Calculated properties

We ran PET-OMat-S (machine-learned potential) on Hf2PdW (P4/mmm) (+1.5% [110] uniaxial strain) and found that its lowest q = 0 optical phonon frequency ν_opt (minus sign if imaginary) is 83.59 cm^-1.
When B7N2P4As (R3m) is calculated with PBEsol, the lowest q = 0 optical phonon frequency ν_opt (minus sign if imaginary) is 101.1 cm^-1.
When Li2MgSnTe4 (I-4) is calculated with PBEsol, the lowest q = 0 optical phonon frequency ν_opt (minus sign if imaginary) is 36.20 cm^-1.
We ran PBEsol on InN (P-6m2) and found that its lowest q = 0 optical phonon frequency ν_opt (minus sign if imaginary) is 203.0 cm^-1.
We ran PBEsol on columbite O2Ti (+1.8% shear, axes [001] and [100]) and found that its lowest q = 0 optical phonon frequency ν_opt (minus sign if imaginary) is 144.8 cm^-1, its relative permittivity ε_r (electronic contribution, averaged over directions) is 7.442 and its direction-averaged n(0) is 2.728. Measurements on unstrained O2Ti (anatase, I41/amd) find a refractive index of 2.45. Measurements on unstrained O2Ti (rutile, P42/mnm) find an electronic permittivity of 7.
When TiAgCu4 (F-43m) is calculated with PET-OMat-S (machine-learned potential), the lowest q = 0 optical phonon frequency ν_opt (minus sign if imaginary) is 89.40 cm^-1.
When YPt5Al2 (I4/mmm) is calculated with PET-OMat-S (machine-learned potential), the lowest q = 0 optical phonon frequency ν_opt (minus sign if imaginary) is 71.72 cm^-1.
When HgS4Se4Zn7 (P3m1) is calculated with PET-OMat-S (machine-learned potential), the lowest q = 0 optical phonon frequency ν_opt (minus sign if imaginary) is 22.25 cm^-1.